Calculated properties

Formula  Symmetry  Case  Method  Result
ZnGeAsP  I212121, orthorhombic  (011) slab, top layer a half-occupied layer of As, then Zn  r²SCAN  mean surface energy γ 0.89 J/m^2; energy of the lowest unoccupied surface state below the CBM 0.82 eV; directionally averaged mean tensile surface stress f 2.4 N/m
BaRhAgSn2  I-4m2  -  r²SCAN  reflectivity at 450 nm 42 %; reflectivity at 550 nm 38 %; reflectivity at 633 nm 39 %; reflectivity at 650 nm 40 %